Calculated properties

[r²SCAN+rVV10] P4/mbm Nb3Si2(100) on I41/a CaWO4(101): shortest film–substrate distance = 2.09 Å, dipole-induced potential shift at the interface = 1.38 eV
[DFT (r2SCAN)] NdCrS3 (Pnma): single-crystal elastic constant C11 = 129 GPa, single-crystal elastic constant C12 = 58.9 GPa, single-crystal elastic constant C13 = 74.7 GPa, single-crystal elastic constant C22 = 182 GPa, single-crystal elastic constant C23 = 51.3 GPa, single-crystal elastic constant C33 = 173 GPa